Simulation summary

* BaCaZn2Ge2 [P-3m1, trigonal]: MACE-MPA-0 (machine-learned potential) unit cell volume 147.3 Å³, number of formula units Z 1
* GaAsO4 [I-4, tetragonal]: r²SCAN unit-cell volume (12 atoms) 194.2 Å³
* Sr2TiO3F2 [P4/nmm, tetragonal]: SevenNet-l3i5 (machine-learned potential) unit-cell volume 232.2 Å³, number of formula units Z 2, volume per atom 14.51 Å³
* ScRe3OsSi2 [Amm2, orthorhombic]: r²SCAN conventional cell volume 430.4 Å³, number of atoms in the cell 28
* LuRhAu2 [P4/mmm, tetragonal]: SCAN conventional cell volume 68.05 Å³, number of atoms in the cell 4
* Ti3V2 [R-3m, rhombohedral]: PBEsol cell volume (hexagonal axes) 225.7 Å³, number of atoms in the cell 15
* K3SbS4 [I-43m]: r²SCAN unit cell volume (Z = 2) 465.2 Å³
* YTaAs [I4/mmm, tetragonal]: r²SCAN cell volume V 244.7 Å³, number of formula units Z 4, volume per atom 20.39 Å³